First-principles data

DFT (r2SCAN) predicts that BaVO2(AsO4) (P21/c) has a rms displacement along one axis at 298 K (Ba) of 0.101 Å, a rms displacement along one axis at 298 K (V) of 0.083 Å, a rms displacement along one axis at 298 K (As) of 0.085 Å and a rms displacement along one axis at 298 K (O) of 0.113 Å.

hybrid DFT (HSE06) gives HfCoSi (Pnma) a density of states within about 0.4 eV of the Fermi level of 0.475 states/eV per atom.

hybrid DFT (HSE06) gives Ba<sub>2</sub>HfAs<sub>3</sub> (Cmcm, orthorhombic) a computed band gap of 0.00 eV.

r2SCAN+U predicts that LaCrSeO<sub>6</sub> (P-31c, trigonal) has an electron mass (in the ab plane) of 4.9 m_e and an electron mass (along c) of 3.2 m_e.

r2SCAN+U+rVV10 gives NiRe<sub>2</sub>O<sub>8</sub>·4H<sub>2</sub>O (P-1, triclinic) a shear modulus of 12.7 GPa, a Young's modulus of 32.1 GPa, a Poisson ratio of 0.27, a density of 4.22 g/cm³, a hydrostatic bulk modulus of 19.6 GPa and a universal anisotropy index of 2.0. Measurements on Ni(ReO4)2(H2O)4 (phase not stated) find a density of 3.95 g/cm³.

DFT (r2SCAN) gives the (103) surface of CdZnGe2As4 (I-4) a surface energy of 0.69 J/m2.

r2SCAN+rVV10 predicts that CaCl2-type CaBr2 (Pnnm) (at 300 K) has a frequency below which heat is carried in 100 nm grains (50%) of 55 cm-1 and a frequency below which heat is carried in 100 nm grains (90%) of 136 cm-1.

r2SCAN+rVV10 gives C<sub>4</sub>H<sub>10</sub>Cl<sub>2</sub>N<sub>10</sub>Zn (C2/c, monoclinic) (remark: doubtful) a hole mass (harmonic mean over directions) of 7.715 m_e.